Calculated properties

Compound & Space group & Functional & V/N [Å3/atom] \\
\hline
VCuO3F & No. 2 & r2SCAN+U & 10.9 \\